DFT results

NaGeSb in P6_3mc by r2SCAN meta-GGA → unit cell volume (6 atoms) 167.2 Å³, volume per atom 27.87 Å³
ZnLi2SiSeSTe2 in P1 by r2SCAN meta-GGA → unit cell volume 195.4 Å³, number of atoms in the cell 8, volume per atom 24.43 Å³
intermetallic NbAl5 in Amm2 by HSE03 → unit cell volume (Z = 2) 195.7 Å³, volume per atom 16.31 Å³
HfSTe in P-1 by r²SCAN+D3(BJ) → unit cell volume (6 atoms) 160.9 Å³